DFT results

A (110) slab of La-Y-Rh-Cu compound LaYRhCu (F-43m) (film 9.9 angstroms in thickness) was studied in PBEsol+DMFT, where its electronic heat capacity coefficient equals 8.480 mJ/(mol K²).
Within DFT (r2SCAN), Ca3Cu4Zn2 (C2/m) is found to have an E_above_hull of 0.0 meV/atom, a cohesive energy of 2.94 eV/atom, a density of states at the Fermi level of 0.50 per eV per atom, a Sommerfeld parameter γ from the bare DOS at E_F of 10.53 mJ/(mol K²) and a density of 4.74 g/cc.
Within PBEsol+DMFT, Y2CoPtB (yttrium cobalt platinum boride) (P4/mmm) ((110) biaxial strain, ε = +1.5%) is found to have an electronic heat capacity coefficient of 12.975 mJ/(mol K²).
orthorhombic WP was studied in DFT (r2SCAN), where its E_above_hull equals 34 meV/atom, its cohesive energy equals 6.07 eV/atom, its density of states at the Fermi level equals 0.37 per eV per atom, its Sommerfeld parameter γ from the bare DOS at E_F equals 1.74 mJ/(mol K²), its density equals 12.27 g/cc and its E_form (SOC) equals -0.370 eV/atom. When WP (Pnma) is measured, the density is 12.06 g/cm³ (MnP type, direct density measurement).
the V-Pd-Cu compound V2Pd9Cu (P4/mmm) was studied in DFT (r2SCAN), where its E_above_hull equals 6 meV/atom, its cohesive energy equals 4.40 eV/atom, its density of states at the Fermi level equals 1.00 per eV per atom, its Sommerfeld parameter γ from the bare DOS at E_F equals 28.3 mJ/(mol K²) and its density equals 10.8 g/cc.
Within PBEsol+DMFT, Co4Ni5 (I4/mmm) is found to have an electronic heat capacity coefficient of 184.68 mJ/(mol K²).
Within DFT (r2SCAN), La2CoIr3P4 (P-4m2) is found to have an E_above_hull of 29 meV/atom, a cohesive energy of 5.84 eV/atom, a density of states at the Fermi level of 0.43 per eV per atom, a Sommerfeld parameter γ from the bare DOS at E_F of 10.1 mJ/(mol K²), a density of 10.24 g/cc and an E_form (SOC) of -1.081 eV/atom.
Within DFT (r2SCAN), Zn2PtO4 (Imma) is found to have a constant-volume heat capacity (Cv, 50 K) of 21.0 J/(mol K), a constant-volume heat capacity (Cv, 100 K) of 54.6 J/(mol K), a constant-volume heat capacity (Cv, 200 K) of 105.0 J/(mol K), a constant-volume heat capacity (Cv, 298 K) of 133.7 J/(mol K), a constant-volume heat capacity (Cv, 600 K) of 162.4 J/(mol K) and a constant-volume heat capacity (Cv, 1000 K) of 170.1 J/(mol K).
La2NiLiSi4 (lanthanum nickel lithium silicide) (Amm2) was studied in PBEsol+DMFT, where its electronic heat capacity coefficient equals 5.616 mJ/(mol K²).
Within r2SCAN+rVV10, Sr2CaIn2Sb4 (strontium calcium indium antimonide) (C2/m) is found to have an E_above_hull of 54 meV/atom, a cohesive energy of 3.33 eV/atom, a density of states at the Fermi level of 0.09 per eV per atom, a Sommerfeld parameter γ from the bare DOS at E_F of 1.89 mJ/(mol K²), a density of 5.37 g/cc and an E_form (SOC) of -0.825 eV/atom.
Within DFT (r2SCAN), L12 Cu3Ag (Pm-3m) is found to have a vibrational entropy at 50 K of 14.4 J/(mol K), a vibrational entropy at 100 K of 49.6 J/(mol K), a vibrational entropy at 200 K of 106.0 J/(mol K), a vibrational entropy at 298 K of 143.2 J/(mol K), a vibrational entropy at 600 K of 211.2 J/(mol K) and a vibrational entropy at 1000 K of 262.0 J/(mol K).
YMgAg4Al2 (R-3m) was studied in DFT (r2SCAN), where its E_above_hull equals 87 meV/atom, its cohesive energy equals 3.28 eV/atom, its density of states at the Fermi level equals 0.43 per eV per atom, its Sommerfeld parameter γ from the bare DOS at E_F equals 8.16 mJ/(mol K²) and its density equals 6.67 g/cc.
the Cu-Au-Zn compound Cu2Au3Zn2 (C2/m) was studied in DFT (r2SCAN), where its E_above_hull equals 58 meV/atom, its cohesive energy equals 3.10 eV/atom, its density of states at the Fermi level equals 0.28 per eV per atom, its Sommerfeld parameter γ from the bare DOS at E_F equals 4.55 mJ/(mol K²), its density equals 13.12 g/cc and its E_form (SOC) equals -0.106 eV/atom.
the Sc-Ni-Sn compound ScNi4Sn6 (I-42m) was studied in DFT (r2SCAN), where its E_above_hull equals 102 meV/atom, its cohesive energy equals 4.03 eV/atom, its density of states at the Fermi level equals 0.50 per eV per atom, its Sommerfeld parameter γ from the bare DOS at E_F equals 12.9 mJ/(mol K²), its density equals 7.88 g/cc and its E_form (SOC) equals -0.190 eV/atom.
Mg7Pt2Au2 (Imm2) was studied in DFT (r2SCAN), where its E_above_hull equals 14 meV/atom, its cohesive energy equals 3.39 eV/atom, its density of states at the Fermi level equals 0.30 per eV per atom, its Sommerfeld parameter γ from the bare DOS at E_F equals 7.8 mJ/(mol K²), its density equals 7.93 g/cc and its E_form (SOC) equals -0.631 eV/atom.
AgNpZrS4 (silver neptunium zirconium sulfide) (Imma) was studied in DFT (r2SCAN), where its E_above_hull equals 21 meV/atom, its cohesive energy equals 5.11 eV/atom, its density of states at the Fermi level equals 0.14 per eV per atom, its Sommerfeld parameter γ from the bare DOS at E_F equals 2.24 mJ/(mol K²), its density equals 5.51 g/cc and its E_form (SOC) equals -1.552 eV/atom.